Computed values

formula, space group, case, method, remark, result
CoNiCu, P3m1, -, rMGGAC, "doubtful: the run may have ended in a false, metastable or unconverged electronic or spin state", net spin moment 0.9 μB/atom
TiPdPtGa, I-4m2, -, r²SCAN, -, calculated energy gap 0.0 eV
Tl4Se2S, Cmcm, -, r2SCAN+rVV10, -, barycentre of the filled part of the S 3p band referenced to the Fermi energy -2.79 eV
Li3Ta7O19, P63/m, -, r²SCAN, -, bandgap pressure coefficient αP 17.0 meV/GPa; calculated volume deformation potential of the band gap aV -3.40 eV; calculated V(∂Eg^dir/∂V) -4.72 eV; hydrostatic bulk modulus 201 GPa
ilmenite-type MgSnO3, R-3, -, r²SCAN, -, bandgap pressure coefficient αP 38.8 meV/GPa; calculated volume deformation potential of the band gap aV -6.14 eV; calculated V(∂Eg^dir/∂V) -5.59 eV; hydrostatic bulk modulus 158 GPa
LaPd2Ge3, I4/mmm, -, r²SCAN, -, unscreened Drude ħω_p 4.28 eV; lowest principal unscreened plasma frequency 2.68 eV; lowest plasmon frequency 13.93 eV; −ε1/ε2 at 633 nm 0.16; solar absorptance at zero transmittance 41 %; luminous transmittance of a 10 nm thick film 31 %
Sr4AlNbO8, P21/c, "point defect Pr_Sr, lattice site 4e (0.21, 0.22, 0.55), growth environment where the defect forms most readily", r2SCAN with HSE06 band edges, further charges may be stable, ΔHf (EF = E_VBM + Eg/2) -1.49 eV
AuPuI6, P-1, -, r2SCAN+rVV10, -, volume 38 Å3/atom